| Crystal | Space group | Functional | Remark | Result |
|---|---|---|---|---|
| rhombohedral Hf₂S₃Te | R-3m, no. 166 | r2SCAN+rVV10 | - | volume of the unit cell (hexagonal axes) 888.8 Å³; number of formula units Z 6 |
| hexagonal MoPd₃ intermetallic | P6₃/mmc, no. 194 | EAM (force field) | - | cell volume V 125.0 Å³; number of formula units Z 2 |
| titanium nitride (TiN) | - | GGA-PBEsol | - | volume of the unit cell 74.30 Å³; number of atoms in the cell 8 |
| rhombohedral lanthanum zinc titanium oxide (La₂ZnTiO₆) | R-3, no. 148 | r²SCAN | - | unit cell volume (hexagonal axes) 368.4 Å³; number of formula units Z 3 |
| orthorhombic cesium mercury sulfide (Cs₂HgS₂) | Pbam, no. 55 | GGA-PBEsol | - | unit cell volume (Z = 2) 361.7 Å³ |
| orthorhombic PtPb₄ intermetallic | Ccce, no. 68 | EAM (force field) | doubtful: it relaxed to a cell whose proportions differ from the given one's by over 8% | unit-cell volume 584.2 Å³; number of formula units Z 4 |
| monoclinic thallium manganese aluminum oxide (TlMn₃AlO₈) | Cm, no. 8 | r2SCAN+rVV10 | - | unit cell volume 270.7 Å³; number of formula units Z 2; volume per atom 10.41 Å³ |
| Ti2Zn2Sn | Cmmm | r²SCAN | - | volume of the unit cell 165.3 Å³; number of formula units Z 2 |
| orthorhombic niobium manganese phosphide (NbMnP) | Pnma, no. 62 | GGA-PBEsol | - | unit cell volume 153.0 Å³; number of formula units Z 4 |
| tetragonal InSn₅GaBi intermetallic | P4/mmm, no. 123 | GGA-PBEsol | - | volume of the unit cell (Z = 1) 206.8 Å³ |
| orthorhombic cesium gold phosphide (CsAuP) | Cmce, no. 64 | r2SCAN+rVV10 | - | cell volume (24 atoms) 721.7 Å³ |
| PbAs2O6 | P-31m | SevenNet-l3i5 (machine-learned potential) | - | volume of the conventional unit cell (Z = 1) 119.3 Å³ |
| orthorhombic strontium bismuth oxide (Sr₃Bi₂O) | Cmcm, no. 63 | r2SCAN+rVV10 | - | unit cell volume 732.7 Å³; number of formula units Z 4; volume per atom 30.53 Å³ |
| cubic Mo₆AlPt intermetallic | Pm-3, no. 200 | GGA-PBEsol | - | unit cell volume 120.8 Å³; number of atoms in the cell 8; volume per atom 15.10 Å³ |
| orthorhombic PS₃Sc₄ | Cmmm, no. 65 | r²SCAN | - | cell volume (16 atoms) 288.2 Å³ |
| trigonal lithium cobalt nitride (Li₂CoN) | P-3m1, no. 164 | r²SCAN | - | conventional cell volume 43.16 Å³; number of atoms in the cell 4; volume per atom 10.79 Å³ |
| monoclinic Ba₆AuSn₂ intermetallic | P2₁/c, no. 14 | r²SCAN | - | unit cell volume (Z = 2) 854.1 Å³ |
| Na4Ga3Ge3O12(OH) | R3c | r²SCAN | - | cell volume V (hexagonal axes) 2160 Å³; number of atoms in the cell 144; volume per atom 15.00 Å³ |
| MnP-type MoAs | Pnma | rev-vdW-DF2 | - | cell volume V 130.6 Å³; number of formula units Z 4 |
| chalcopyrite AlCuTe₂ | - | r²SCAN | - | volume of the conventional unit cell 438.6 Å³; number of formula units Z 4 |
| tetragonal BaNiO₆Si₂ | I4/mmm, no. 139 | r2SCAN+rVV10 | - | unit-cell volume (Z = 4) 535.2 Å³ |
| Pt4Si3Ge5 | P-43m | DFT-LDA | - | cell volume 202.7 Å³; number of formula units Z 1; volume per atom 16.89 Å³ |
| trigonal NbSSe | P-3m1, no. 164 | r2SCAN+rVV10 | - | volume of the unit cell 125.9 Å³; number of atoms in the cell 6 |
| Mg2Cd3Se5 | R-3m | r²SCAN | - | cell volume V (hexagonal axes) 661.2 Å³; number of formula units Z 3; volume per atom 22.04 Å³ |
| orthorhombic titanium selenide (TiSe) | Pnma, no. 62 | r²SCAN | - | cell volume 140.8 Å³; number of atoms in the cell 8; volume per atom 17.60 Å³ |
| Mg2CdZn2S5 | Imm2 | r²SCAN | - | unit-cell volume 437.7 Å³; number of formula units Z 2 |
| monoclinic aluminum iodide (AlI₃) | P2₁/c, no. 14 | MACE-MPA-0 (a learned potential that was trained on PBE), at its own relaxed structure and not DFT's | - | volume of the unit cell 774.9 Å³; number of atoms in the cell 16 |
| monoclinic Fe₅Ni₇ intermetallic | C2/m, no. 12 | GGA-PBEsol | - | volume of the conventional unit cell (24 atoms) 258.7 Å³ |
| orthorhombic strontium platinum oxide (SrPtO₃) | Imma, no. 74 | HSE | - | unit cell volume (20 atoms) 246.1 Å³; volume per atom 12.30 Å³ |
| orthorhombic YTiPd₆ intermetallic | Pmm2, no. 25 | r²SCAN | - | cell volume V (Z = 1) 129.0 Å³; volume per atom 16.13 Å³ |
| orthorhombic indium tin selenide (In₂SnSe₄) | Cccm, no. 66 | rev-vdW-DF2 | - | unit-cell volume (Z = 4) 786.2 Å³ |
| orthorhombic LaPdNi₄ intermetallic | Cmmm, no. 65 | MACE-MPA-0 (machine-learned potential) | - | volume of the conventional unit cell (Z = 2) 184.5 Å³ |